We ran r2SCAN+rVV10 on amorphous Ge30Ag19Te51 (remark: a learned potential made the glass) and found that its specific mass is 6.20 g/cm³.
When TiMgCu2S4 in I-42m is calculated with r²SCAN, the pressure derivative of the band gap is 8.5 meV/GPa, the calculated volumetric deformation potential of the energy gap is -0.66 eV, the calculated dE_g^dir/d ln V is -0.66 eV and the hydrostatic bulk modulus is 77.5 GPa.
We ran r²SCAN on ZnAu6Ge2 in C2/m and found that its gold 5d occupation number per atom is 9.7, its Au 5d-band center vs. EF (occupied states) is -4.68 eV, its zinc 3d occupation number per atom is 10, its Zn 3d-band center vs. EF (occupied states) is -7.76 eV, its germanium 4s occupation number per atom is 1.8 and its Ge 4s-band center vs. EF (occupied states) is -8.35 eV.
We ran r²SCAN on In3AgSr2 in Cm and found that its superconducting transition temperature for μ* = 0.10 is 0.52 K and its superconducting transition temperature for μ* = 0.16 is 0.00 K.